DFT results

We ran r2SCAN+rVV10 shifted to the HSE06 gap on Cl8CsHg2Pu [P-1, triclinic] and found that its direct absorption onset at α = 1 μm⁻¹ is 3.10 eV, its calculated offset of the absorption onset above the band gap is 0.27 eV, its direct absorption onset at α = 10 μm⁻¹ is 5.41 eV, its direct absorption coefficient at 589 nm is 0.00 per μm and its ideal solar cell efficiency η (thickness L = 0.5 μm, direct absorption) is 3.0 %.
We ran r2SCAN shifted to the HSE06 gap on B2O6SnZr [R-3, rhombohedral] and found that its direct absorption onset at α = 1 μm⁻¹ is 4.64 eV, its calculated offset of the absorption onset above the band gap is 0.05 eV, its direct absorption onset at α = 10 μm⁻¹ is 4.70 eV, its direct absorption coefficient at 589 nm is 0.00 per μm and its ideal solar cell efficiency η (thickness L = 0.5 μm, direct absorption) is 0.0 %.